Computed values

- TiO2 (space group Fd-3m): HSE06 hybrid DFT unit cell volume 574.3 Å³, number of formula units Z 8, volume per atom 23.93 Å³
- bismuth tungstate (Bi2WO6) (space group C2/m, no. 12): PET-OMat-S+D3(BJ) (machine-learned potential) unit cell volume 507.1 Å³, number of atoms in the cell 36
- Tl2LiCsSe2 (space group Pmc2_1, no. 26): r2SCAN+rVV10 conventional cell volume 377.8 Å³, number of formula units Z 2, volume per atom 31.48 Å³
- MgCaSrTeO6 (space group Cm, no. 8): optPBE-vdW cell volume V (Z = 2) 250.8 Å³
- TiHfPb2O6 (space group P4/mmm, no. 123): DFT (PBEsol) unit cell volume 130.5 Å³, number of formula units Z 1
- V5Li3O8 (space group R-3m, no. 166): r2SCAN meta-GGA volume of the conventional unit cell (hexagonal axes) 428.2 Å³, number of atoms in the cell 48
- Ba3Cu2O5 (space group Immm): r2SCAN meta-GGA unit cell volume (Z = 2) 324.8 Å³, volume per atom 16.24 Å³
- GaIn2Fe3O9 (space group P6_3/mcm, no. 193): r2SCAN+U volume of the conventional unit cell (30 atoms) 340.2 Å³
- Al2Sr (space group P6/mmm, no. 191): DFT-LDA unit cell volume 73.92 Å³, number of atoms in the cell 3
- ZnMgSiO4 (space group Imma, no. 74): DFT (PBE) conventional cell volume 275.9 Å³, number of formula units Z 4
- Ag2HN (space group R3m, no. 160): r2SCAN meta-GGA unit cell volume (hexagonal axes) 159.1 Å³, number of formula units Z 3, volume per atom 13.26 Å³
- CuY4Se3 (space group Cmmm, no. 65): r2SCAN meta-GGA cell volume (16 atoms) 383.0 Å³